DFT results

We ran DFT-r2SCAN on Ca3Zr2SnN6 (C2/m) (at 600 K) and found that its κph ∥ a is 4.5 W/m-K, its lattice thermal conductivity κl in the b direction is 4.3 W/m-K and its lattice thermal conductivity along the c axis is 3.6 W/m-K.

When IrTe6Br3 (R-3c) (at 300 K) is calculated with r²SCAN+rVV10, the κph ∥ a is 0.49 W/m-K, the lattice thermal conductivity κl in the b direction is 0.49 W/m-K and the lattice thermal conductivity along the c axis is 2.2 W/m-K.

We ran DFT-r2SCAN on SiPN3 (Cc) (at 300 K) and found that its phonon thermal conductivity is 97 W/m-K, its isotopically pure lattice thermal conductivity is 98 W/m-K, its lattice contribution to the thermal conductivity with 100 nm grains is 30 W/m-K, its lattice thermal diffusivity is 49 mm²/s, its heat capacity at constant volume (Cv) is 1.96 MJ/(m³ K) and its anharmonic phonon linewidth as a percentage of phonon frequency (weighted by heat capacity) is 0.34.

We ran DFT-r2SCAN on AgAlGeO4 (I-4, #82) (at 600 kelvin) and found that its phonon thermal conductivity is 1.6 W/m-K, its isotopically pure lattice thermal conductivity is 1.6 W/m-K, its lattice contribution to the thermal conductivity with 100 nm grains is 1.4 W/m-K, its lattice thermal diffusivity is 0.61 mm²/s, its heat capacity at constant volume (Cv) is 2.62 MJ/(m³ K) and its anharmonic phonon linewidth as a percentage of phonon frequency (weighted by heat capacity) is 6.6.

We ran DFT-r2SCAN on BaZnBe2(BO3)2F2 (P-3, #147) (at 300 kelvin) and found that its phonon thermal conductivity is 4.8 W/m-K, its isotopically pure lattice thermal conductivity is 4.9 W/m-K, its lattice contribution to the thermal conductivity with 100 nm grains is 3.7 W/m-K, its lattice thermal diffusivity is 1.9 mm²/s, its heat capacity at constant volume (Cv) is 2.61 MJ/(m³ K) and its anharmonic phonon linewidth as a percentage of phonon frequency (weighted by heat capacity) is 2.2.

When VCoAs (Pnma) (at 600 K) is calculated with DFT-r2SCAN, the phonon thermal conductivity is 7.3 W/m-K, the isotopically pure lattice thermal conductivity is 7.3 W/m-K, the lattice contribution to the thermal conductivity with 100 nm grains is 5.6 W/m-K, the lattice thermal diffusivity is 2.3 mm²/s, the heat capacity at constant volume (Cv) is 3.14 MJ/(m³ K) and the anharmonic phonon linewidth as a percentage of phonon frequency (weighted by heat capacity) is 1.0.

When CuAlGeS4 (I-4, #82) (at 300 kelvin) is calculated with DFT-r2SCAN, the phonon thermal conductivity is 9.3 W/m-K, the isotopically pure lattice thermal conductivity is 9.5 W/m-K, the lattice contribution to the thermal conductivity with 100 nm grains is 3.7 W/m-K, the lattice thermal diffusivity is 5.3 mm²/s, the heat capacity at constant volume (Cv) is 1.77 MJ/(m³ K) and the anharmonic phonon linewidth as a percentage of phonon frequency (weighted by heat capacity) is 1.6.

We ran r²SCAN+U on CoCrSbO6 (P42nm) (at 300 K) and found that its κph ∥ a is 21 W/m-K, its lattice thermal conductivity κl in the b direction is 21 W/m-K and its lattice thermal conductivity along the c axis is 23 W/m-K.

When Ba7Ti(BO3)6 (R-3, #148) (at 300 kelvin) is calculated with DFT-r2SCAN, the phonon thermal conductivity is 1.1 W/m-K, the isotopically pure lattice thermal conductivity is 1.1 W/m-K, the lattice contribution to the thermal conductivity with 100 nm grains is 0.97 W/m-K, the lattice thermal diffusivity is 0.57 mm²/s, the heat capacity at constant volume (Cv) is 1.96 MJ/(m³ K) and the anharmonic phonon linewidth as a percentage of phonon frequency (weighted by heat capacity) is 3.5.

When La3NS3 (Pnma, #62) (at 600 kelvin) is calculated with DFT-r2SCAN, the phonon thermal conductivity is 1.1 W/m-K, the isotopically pure lattice thermal conductivity is 1.1 W/m-K, the lattice contribution to the thermal conductivity with 100 nm grains is 0.99 W/m-K, the lattice thermal diffusivity is 0.68 mm²/s, the heat capacity at constant volume (Cv) is 1.66 MJ/(m³ K) and the anharmonic phonon linewidth as a percentage of phonon frequency (weighted by heat capacity) is 4.3.

When SrCo(SeO4)2 (R-3, #148) (at 300 kelvin) is calculated with r²SCAN+U, the κph ∥ a is 1.5 W/m-K, the lattice thermal conductivity κl in the b direction is 1.5 W/m-K and the lattice thermal conductivity along the c axis is 1.3 W/m-K.

When BaCaSi (Pnma, #62) (at 300 kelvin) is calculated with DFT-r2SCAN, the κph ∥ a is 1.8 W/m-K, the lattice thermal conductivity κl in the b direction is 2.3 W/m-K and the lattice thermal conductivity along the c axis is 1.9 W/m-K.